Computed values

- BT4 (BaTi4O9) [Pmmn]: r2SCAN with HSE06 band edges n type limit below conduction band 0.42 eV